DFT results

Al$_6$AgBa in P4/mmm, no. 123
functional: PET-OMat-S (machine-learned potential)
volume per atom: 22 A^3/atom

WO3 in P21/c
functional: DFT-r2SCAN
m*$_{DOS}$ (electrons): 1.7 m_e
conduction band effective density of states N$_c$ at 300 K: 5.6e+19 per cm³
gap to the next-higher conduction band: 0.00 eV
effective mass (holes): 3.0 m_e
hole DOS mass m$_{dh}$: 6.0 m_e
effective density of states in the valence band at 300 K: 3.7e+20 per cm³

Th$_2$CuAcN$_4$ in Cmcm, no. 63
functional: DFT-r2SCAN
ΔE(VB1–VB2): 0.03 eV

CsLiZnSe2 in I-4m2
functional: rSCAN
electron band mass: 0.22 m_e

Ba2AgAu6Ga in R-3m
functional: DFT-r2SCAN
ε$_2$ at 3 eV excluding the intraband (Drude) term: 5.9
ε$_2$ at 5 eV excluding the intraband (Drude) term: 4.6

VLiRb$_2$O$_4$ in Cmc2$_1$, no. 36
functional: DFT-r2SCAN
electron band mass: 9.30 m_e

InCaAsO in P6$_3$mc, no. 186
functional: r2SCAN+D3(BJ)-ATM
static ε$_r$: 15

GaMg$_2$CuS$_4$ in I$\bar{4}$2m, no. 121, F at the S position (F$_{S}$)
functional: DFT-HSE06
ε(+/0) − E$_v$: 1.96 eV
E$_c$ − ε(+/0): 1.00 eV
ε(0/−) − E$_v$: 2.04 eV
E$_c$ − ε(0/−): 0.92 eV

CeSr$_3$Na$_2$S$_6$ in C2/m, no. 12
functional: r2SCAN+rVV10
avg. Bader vol. (Na): 9.4 Å^3
avg. Bader vol. (Sr): 18.6 Å^3
avg. Bader vol. (Ce): 18.8 Å^3
avg. Bader vol. (S): 34.5 Å^3

ordered Hf$_{0.5}$Zr$_{0.5}$O$_2$ in Pc, no. 7, H–Mg defect pair (H$_{i}$–Mg$_{Hf}$), modeled as an ordered alloy
functional: DFT-HSE06
remark: the host may rearrange around Mg_Hf(0)
association energy for neutral pair from neutral constituents (> 0 is attractive): 4.84 eV

ZrNiPr$_2$O$_6$ in P2$_1$/c, no. 14
functional: r2SCAN+U
density ρ: 6.74 g/cm3
signed distance to the hull of all other phases (positive above): 8 meV per atom

BeZnS$_2$ in Pna2$_1$, no. 33
functional: r2SCAN + spin-orbit coupling
SOC-induced split-off energy of the valence band: 0.075 eV
VB spin splitting: 0.00 meV
energy separation of the spin-split conduction bands: 0.00 meV

NbCo3Al2 in P4/mmm
functional: DFT (LDA)
lowest optical phonon frequency at Γ (imaginary shown as negative): 138.1 cm-1

Cu(111) on top of BaSnF₆(11-20)
functional: r2SCAN+rVV10
minimum interfacial distance: 2.43 Å
interface dipole (ID): 0.446 eV

AgGaS$_2$ (101)/CuGaSe$_2$ (101) interface
functional: r2SCAN+rVV10
work of separation W$_{sep}$: 1.31 J m⁻²
minimum distance across the interface: 2.27 Å
interfacial dipole step Δ$_{dip}$: 0.25 eV

LiFeBr2I2 in C2, -0.75% biaxial strain in the (001) plane
functional: HSEsol
highest spin moment of any atom: 3.950 μB

Ru$_5$Ta in Cmmm, no. 65
functional: DFT-r2SCAN
electronic DOS at the Fermi energy: 0.92 per eV per atom

BaPt3Cu2 in P6/mmm, -1.2% uniaxial strain along [0001]
functional: DFT-PBEsol
volume per atom: 18 A^3/atom

Ga$_2$ZnCu$_4$Ca in R$\bar{3}$m, no. 166
functional: DFT-r2SCAN
Cu 3d orbital occupancy per atom: 9.8
E$_F$-referenced center of mass of the occupied Cu 3d partial DOS: -3.37 eV
Zn 3d orbital occupancy per atom: 10
E$_F$-referenced center of mass of the occupied Zn 3d partial DOS: -7.86 eV
Ga 4s orbital occupancy per atom: 1.5
E$_F$-referenced center of mass of the occupied Ga 4s partial DOS: -6.69 eV

AlHg$_2$AgTe$_4$ in I$\bar{4}$2m, no. 121, pressurized to 3 GPa
functional: evGW0@r2SCAN
computed E$_g$ (direct): 1.146 eV

niobium metal (Nb) in Fd$\bar{3}$m, no. 227
functional: rSCAN
computed bandgap energy: 0.0 eV
observed: Nb (Im-3m): band gap = 0 eV (a metal, no gap)

Sr$_4$OBr$_6$ in P6$_3$mc, no. 186
functional: r2SCAN+rVV10
remark: without LO-TO splitting
highest-frequency Γ mode without LO–TO splitting: 368 cm-1

PbCoGe in F$\bar{4}$3m, no. 216
functional: DFT-r2SCAN
magnetic moment per atom: 0.0 μB/atom

TiRuRhSn in F-43m, 119Sn Mössbauer spectrum
functional: DFT-r2SCAN
Sn Mössbauer isomer shift with respect to CaSnO$_3$ or SnO$_2$: 1.22 mm/s
tin quadrupole splitting Δ: 0.00 mm/s

Ge$_2$Sb$_2$Te$_5$ (0001)/HfS$_3$ (001) interface
functional: r2SCAN+rVV10
ideal work of separation: 0.314 J m⁻²
minimum interfacial distance: 3.73 Å
interface dipole (ID): -0.339 eV

PuAl$_2$CeO$_6$ in C2, no. 5
functional: r2SCAN+U
E above hull: 3 meV per atom
density ρ: 8.32 g/cm3

Nb$_2$CrSe$_4$ in C2/m, no. 12
functional: DFT-r2SCAN
maximum sphere-projected spin moment: 3.28 μB

Mo$_2$Ti$_2$C$_3$ in R$\bar{3}$m, no. 166
functional: DFT-r2SCAN
enthalpy of formation: -0.4 eV/atom

amorphous 58.8ZrO$_2$–17.6La$_2$O$_3$–23.5HfO$_2$ (mol%)
functional: r2SCAN+rVV10
remark: a learned potential made the glass; this method failed its lab check; its conductivities tend to be low
Allen-Feldman thermal conductivity at 100 K: 0.429 W/(m·K)
Allen-Feldman thermal conductivity at 150 K: 0.595 W/(m·K)
Allen-Feldman thermal conductivity at 200 K: 0.712 W/(m·K)
Allen-Feldman thermal conductivity at 250 K: 0.792 W/(m·K)
Allen-Feldman thermal conductivity at 400 K: 0.915 W/(m·K)
Allen-Feldman thermal conductivity at 500 K: 0.951 W/(m·K)

TcNa$_2$Cl$_2$F$_4$ in C2/m, no. 12
functional: DFT-r2SCAN
Tc 4d orbital occupancy per atom: 4.7
VBM-referenced center of mass of the occupied Tc 4d partial DOS: -3.37 eV
Cl 3p orbital occupancy per atom: 5.5
VBM-referenced center of mass of the occupied Cl 3p partial DOS: -2.33 eV
F 2p orbital occupancy per atom: 5.6
VBM-referenced center of mass of the occupied F 2p partial DOS: -4.31 eV

V$_2$Nb$_2$MgO$_8$ in C2, no. 5
functional: r2SCAN+U shifted to the HSE06 gap
computed optical absorption onset relative to E$_g$: 0.05 eV
energy at which direct absorption first reaches 10 per micrometre: 2.29 eV
α at 589 nm (direct transitions only): 0.00 per μm
theoretical maximum power conversion efficiency of a 0.5 μm thick solar cell from direct absorption: 17.5 %

Ag$_5$PS$_4$Cl$_2$ in Amm2, no. 38
functional: DFT-r2SCAN
remark: signs depend on the cell's orientation
SHG tensor component d$_{32}$: -8.06 pm/V
SHG tensor component d$_{31}$: 4.90 pm/V
SHG tensor component d$_{33}$: -0.75 pm/V